Calculated properties

According to HISS, In₅NP₄ (R3m) (+3% strain along the [0001] axis, no transverse cell relaxation) has an energy relative to the unstrained cell of 10.87 meV/atom and a uniaxial stress, positive in tension of 5.037 GPa.
According to PET-MAD-S 1.6 (machine-learned potential), Fr₂RbH₃ (I4/mmm) (-2% (100) biaxial strain) has an energy relative to the unstrained cell of 2.116 meV/atom and a mean in-plane stress, positive in tension of -0.550 GPa.